Compound  Space group  System  Theory  log10 of the Na tracer diffusion coefficient (or its upper bound) at 600 K with 2% Na vacancies, from MD with a universal interatomic potential [cm²/s]  log₁₀ σ_Na (ionic, 600 K, 2% of Na sites vacant, universal-potential MD, value or upper limit) [S/cm]  Arrhenius barrier E_act for Na diffusion at a vacancy fraction of 2% on Na sites, by MD with a universal ML force field [eV]
tetragonal WNa6SiS8  No. 82  element: Na, temperature: 600, vacancies: 2  PET-MAD, by classical dynamics  -5.70  -0.57  0.26